* TlMoH2Br8 in P-1: r²SCAN+U+rVV10 magnetisation μ_0M 0.035 T
* Am4ZrO10 in R-3m: DFT (r2SCAN) magnetisation μ_0M 1.23 T, spin polarization P at the Fermi energy 100 %
* CaLaNiFeO6 in Pc: r²SCAN+U magnetisation μ_0M 0.52 T, spin polarization P at the Fermi energy 100 %